First-principles data

Boltzmann equation in the hybrid HSE06 run on AgTiF6 (P-1) finished: average fractional linewidth Γ/ω at T = 300 K from the HSE06 phonon BTE = 10.83 %